crystal  space group  system  theory  V/N [Å³ per atom]
Fr2MnCl4  I4/mmm  -  r2SCAN+U+rVV10  32
tetragonal Li4TlInBi2  #123  -  DFT (r2SCAN)  22
Hf4Pt2In5  P2/m  -1.5% biaxial strain in the (001) plane  PET-OMAD-S (machine-learned potential)  20
Ni5BiIn9  P31m  -  DFT-PBEsol  20